Simulation summary

compound  functional  remark  work of interfacial separation per unit area [J/m²]  work of adhesion Wad (at most 2γ_metal) [J/m²]  contact angle [°]
In(101) bonded to CaF2(110)  r2SCAN+rVV10  this method failed a lab check: a work of adhesion's change between two substrates  0.42  0.42  101